DFT results

compound, space group, system, theory, remark, result
BaAg2, P6/mmm, "(11-20) surface, 14.4 Å film", r2SCAN+SOC, -, density of states within about 0.2 eV of the Fermi level 0.343 states/eV per atom
Ag2HgSiSe3S, Cm, electrons, r2SCAN+SOC, "The undoped crystal's own electrons and holes change the coefficient by 10 μV/K or more up to 10¹⁸ per cm³ at 900 K, and the second set's often at heavier doping and lower temperature too. Those values hang on the gap, and on giving electrons and holes the same relaxation time. r2SCAN usually makes a gap too narrow. HSE06 gives these bands a gap of 1.21 eV", highest power factor over relaxation time (300 K) 5.6 ×10¹⁰ W/(m K² s); highest power factor over relaxation time (600 K) 17 ×10¹⁰ W/(m K² s); highest power factor over relaxation time (900 K) 30 ×10¹⁰ W/(m K² s)
rubidium silver hafnium sulfide (Rb2Ag2HfS4), C222, "Sr-on-Rb substitution, 1/8 substitution", r²SCAN, doubtful, net spin moment of the cell 0.244 μB; largest spin moment on one atom 0.024 μB
cesium manganese fluoride (Cs2MnF5), P4/mmm, "Co-on-Mn substitution, 1/4 substitution", GGA-PBEsol, not the ground state, net spin moment of the cell 12 μB; largest spin moment on one atom 3.632 μB
lanthanum manganese nickel germanide (La2MnNiGe4), Amm2, -, r²SCAN, -, computed band gap 0.00 eV
aluminum replacing silicon at the interface between Ti5Si3(0001) and Si(111), -, incorporated dose: 1.95x10^14 at/cm2, HSE, another sort of site lies lower; an idealized interface; the same calculation in r2SCAN failed its lab check, shift of the electron barrier (doped less clean) 0.09 eV
C2H8Cl2N4O2Zn, P-1, -, r2SCAN+rVV10, -, electron density of states mass 0.66 m_e; effective density of conduction states at 300 K 1.4e+19 per cm³; distance to the next conduction band 0.76 eV; hole mass 7.5 m_e; hole density of states mass 7.1 m_e; effective density of valence states at 300 K 4.7e+20 per cm³
"I-42d CuAlTe2(103) on I-42d CuGaTe2(103), fit 2", -, -, r2SCAN+rVV10 with dielectric-dependent hybrid r2SCAN band edges, not checked against measurements, valence offset (film less substrate) -0.33 eV; conduction offset (film less substrate) 0.77 eV
Pu-Ni compound PuNi4, C2/m, -, r²SCAN, -, mean Bader charge (Pu) 1.25 e; mean Bader charge (Ni) -0.31 e
Ba2RhAu, P21/m, -, r²SCAN, -, resistivity times mean free path along worst axis 144 ×10⁻¹⁶ Ω m²
Sc2GeSb2Te7, P-3m1, -1% biaxial strain in the (0001) plane, rVV10, -, lowest optical phonon at the zone centre (negative if imaginary) 14.55 cm⁻¹
"junction between In0.3125Ga0.6875As0.3125Sb0.6875 and InAs1−xSbx (x = 0.0625), pseudomorphic on InAs0.9375Sb0.0625(001)", -, -, HSE06+SOC, -, hole barrier from the first layer into the second 0.411 eV; computed second layer's gap 0.207 eV
Ti3Al, P63/mmc, at 600 K, r²SCAN, -, cubic forces at classical thermal displacements percent of harmonic 17; four phonon percent of heat carrying phonons scattering 8; tunnelling percent of conductivity 4
Ba-Au-Zn compound Ba3Au4Zn7, C2/m, -, r²SCAN, -, unscreened plasma energy of free electrons 3.51 eV; least unscreened plasma energy over polarisations 2.46 eV; lowest plasmon 8.32 eV; plasmonic quality −ε1/ε2 at 633 nm 0.48; sunlight absorbed by an opaque piece 36 %; daylight through a 10 nm film 29 %
wurtzite ZnO, -, In–vacancy defect pair (In_Zn–V_O), r²SCAN, -, "lowest energy found relative to the nearest pair (charge +3, 3.23 Å apart) -0.41 eV; lowest energy found relative to the nearest pair (charge +3, 3.79 Å apart) -0.57 eV; lowest energy found relative to the nearest pair (charge +3, 4.57 Å apart) -0.57 eV"
scandium gallium oxide (Sc6Ga2O), Fm-3m, -, r²SCAN, -, shear modulus 43.1 GPa; Young's modulus 111 GPa; Poisson ratio 0.29; density 4.21 g/cm³; hydrostatic bulk modulus 86.3 GPa; universal anisotropy index 0.59
lanthanum nickel beryllium iodide (La2NiBeI), P-6m2, -, r2SCAN+rVV10, -, reflectance (450 nm) 43 %; reflectance (550 nm) 49 %; reflectance (633 nm) 43 %; reflectance (650 nm) 43 %
PtN2O2, R-3m, -, rVV10, doubtful: it relaxed to a cell whose proportions differ from the given one's by over 8%; without LO-TO splitting, top optical phonon 2414 cm-1
Cu-Au-Zn compound Cu2Au5Zn5, C2/m, -, r²SCAN, -, interband ε2 (3 eV) 8.8; interband ε2 (5 eV) 4.9
Ge5Te4S, Imm2, electrons, r2SCAN+SOC, "The undoped crystal's own electrons and holes change the coefficient by 10 μV/K or more up to 10¹⁹ per cm³ at 600 K and up to 10²⁰ at 900 K, and the second set's often at heavier doping and lower temperature too. Those values, of which some even have their sign reversed, hang on the gap, and on giving electrons and holes the same relaxation time. r2SCAN usually makes a gap too narrow. HSE06 gives these bands a gap of 0.47 eV", highest power factor over relaxation time (300 K) 19 ×10¹⁰ W/(m K² s); highest power factor over relaxation time (600 K) 70 ×10¹⁰ W/(m K² s); highest power factor over relaxation time (900 K) 140 ×10¹⁰ W/(m K² s)
FrAsS3, Immm, -, r2SCAN+rVV10 shifted to the HSE06 gap, -, refractive index at 589 nm (along a) 2.30; refractive index at 589 nm (along b) 2.07; refractive index at 589 nm (along c) 2.30
NaLaSSe, R3m, -, PET-OMat-S (machine-learned potential), -, bulk modulus 34 GPa
CsBrI2, R-3m, -, DFT-LDA, doubtful: it includes the strain energy of another functional's geometry, energy of formation -1.16 eV/atom
TbMg (100) (Pm-3m)/Cu2ZnGeSe4 (001) (I-42m), -, -, r2SCAN+rVV10, this method failed a lab check: work of separation, work of separation 2.99 J/m²